First-principles data

Q: What does r2SCAN meta-GGA give for Mg2PdBi2 (space group Ibam)?
A: The modulus of elasticity in shear is 15.6 GPa, the Young's modulus is 42.4 GPa, the Poisson's ratio is 0.36, the theoretical density is 7.88 g/cc, the bulk modulus of elasticity is 49.8 GPa and the A^U is 0.31.